Computed values

| Compound | Space group | Theory | Remark | Result |
|---|---|---|---|---|
| W5Nb4 | P-3m1 | rMS-RPBEl | - | cell volume 149.2 Å³; number of formula units Z 1 |
| Rh2CsSb2 | I4/mmm | r2SCAN | - | cell volume 280.8 Å³; number of atoms in the cell 10; volume per atom 28.08 Å³ |
| Np2KO7 | Cmcm | r2SCAN | - | cell volume (40 atoms) 587.2 Å³; volume per atom 14.68 Å³ |
| SrLi2Te2 | I4/mmm | PBE | - | cell volume 270.0 Å³; number of atoms in the cell 10; volume per atom 27.00 Å³ |
| PdAg3Nb8 | C2/m | PBEsol | - | cell volume (Z = 2) 405.6 Å³ |
| Na2TaNbO6 | R3 | PBE | - | cell volume (hexagonal axes) 368.0 Å³; number of formula units Z 3 |
| HoLa2Tl3Se6 | C2/m | r2SCAN+rVV10 | - | cell volume 731.8 Å³; number of formula units Z 2; volume per atom 30.49 Å³ |
| Au2Ho | I4/mmm | r2SCAN0 | - | cell volume (6 atoms) 121.6 Å³ |
| GaPt2ScSr | I-4m2 | r2SCAN | - | cell volume (10 atoms) 212.4 Å³; volume per atom 21.24 Å³ |
| Zn4ZrSc | Immm | r2SCAN | - | cell volume (Z = 2) 204.6 Å³ |
| calcium nitride chloride | R-3m | r2SCAN | - | cell volume (hexagonal axes, 12 atoms) 228.5 Å³; volume per atom 19.04 Å³ |
| Al3Ga3N2P3As | Cm | PBEsol | - | cell volume (24 atoms) 406.8 Å³ |
| PtNi2Si | Pmm2 | PET-OMat-S (machine-learned potential) | - | cell volume 48.83 Å³; number of atoms in the cell 4; volume per atom 12.21 Å³ |
| VMoB4 | P6/mmm | OFR2 | - | cell volume (Z = 1) 49.45 Å³ |
| CeBaBr6 | Cc | r2SCAN+rVV10 | - | cell volume (32 atoms) 1198 Å³ |
| Ag3La | Fm-3m | PBEsol | - | cell volume 348.2 Å³; number of atoms in the cell 16 |
| AlVTe2O8 | P21/c | PBEsol | - | cell volume 609.6 Å³; number of formula units Z 4 |
| K3TeF | Pm-3m | LDA | - | cell volume (5 atoms) 132.7 Å³ |
| ReHfS2Se2 | P-6m2 | LDA | - | cell volume 120.4 Å³; number of formula units Z 1 |
| CsNO2 | Amm2 | PBEsol | - | cell volume (Z = 2) 159.5 Å³; volume per atom 19.94 Å³ |
| Na4Ac3ScS8 | R-3m | r2SCAN+rVV10 | - | cell volume (hexagonal axes) 1212 Å³; number of atoms in the cell 48 |
| Zr3CN | R3c | PBE | - | cell volume (hexagonal axes) 451.0 Å³; number of formula units Z 6; volume per atom 15.03 Å³ |
| CsCl-type GaIr | Pm-3m | RPBE | - | cell volume (2 atoms) 29.13 Å³ |
| Zr2LaN3 | P63/mmc | r2SCAN | - | cell volume 164.5 Å³; number of formula units Z 2; volume per atom 13.71 Å³ |
| Fe3V | Pm-3n | LAK | doubtful | cell volume (Z = 2) 106.1 Å³ |
| AlTh2Ge2 | P4/mbm | PBEsol | - | cell volume 226.5 Å³; number of formula units Z 2 |
| CoIrRuW | Pmmm | LDA | - | cell volume 51.89 Å³; number of formula units Z 1; volume per atom 12.97 Å³ |
| Zn5HgS5Se | P3m1 | HSE06 | - | cell volume 257.2 Å³; number of formula units Z 1 |
| Ag | Im-3m | PBEsol | - | cell volume 33.53 Å³; number of atoms in the cell 2 |
| buetschliite (K2CaC2O6) | - | HSE06 | - | cell volume (hexagonal axes) 463.3 Å³; number of atoms in the cell 33; volume per atom 14.04 Å³ |
| Zr3HfCN3 | Pm-3m | PET-OMAD-S (machine-learned potential) | - | cell volume (Z = 1) 95.19 Å³; volume per atom 11.90 Å³ |
| BaTiS3 | P63mc | r2SCAN+rVV10 | - | cell volume (10 atoms) 229.4 Å³ |